With r2SCAN, we obtain for Ho2Fe17C3 in R-3m a volume of the unit cell (hexagonal axes) of 818.4 Å³ and a number of formula units Z of 3.
Calculations on NbPd6In in P4/mmm with r2SCAN yield a volume of the unit cell (Z = 1) of 125.5 Å³.
With MACE-MPA-0 (machine-learned potential), we obtain for MnCoZrSi2 in I-4m2 a volume of the unit cell (Z = 2) of 140.9 Å³ and a volume per atom of 14.09 Å³.
Calculations on Ba2Se3 in P-1 with r2SCAN yield a volume of the unit cell (Z = 1) of 171.5 Å³ and a volume per atom of 34.31 Å³.
Calculations on TiN with LAK yield a volume of the unit cell of 77.44 Å³ and a number of atoms in the cell of 8.
With PBEsol, we obtain for Nb2Ni7 in C2/m a volume of the unit cell of 211.1 Å³ and a number of atoms in the cell of 18.
Calculations on MgAgGa2 in I4/mmm with r2SCAN yield a volume of the unit cell of 281.9 Å³ and a number of formula units Z of 4.
With rev-vdW-DF2, we obtain for WAsI in P-6m2 a volume of the unit cell (Z = 2) of 128.6 Å³.
With r2SCAN+U, we obtain for Ba4Mn4MoO3(PO4)(P2O7)3 in P1 a volume of the unit cell of 596.6 Å³ and a number of atoms in the cell of 44.
With SevenNet-0 (machine-learned potential), we obtain for CdMg2Zn2O5 in Cm a volume of the unit cell of 263.3 Å³ and a number of atoms in the cell of 20.
With r2SCAN, we obtain for Tc6RuRh in Pmm2 a volume of the unit cell of 112.1 Å³ and a number of atoms in the cell of 8.
Calculations on Rb3Y18Sn4Se17 in P1 with r2SCAN yield a volume of the unit cell (42 atoms) of 1138 Å³ and a volume per atom of 27.09 Å³.